Calculated properties

r²SCAN's bands fitted to HSE06's (with spin-orbit coupling) predicts that TlScSe2 (space group R-3m) (temperature: 300, bands: hse06, carriers: electrons, doping: 19) has a HSE06+SOC band gap of the bands used of 0.88 eV.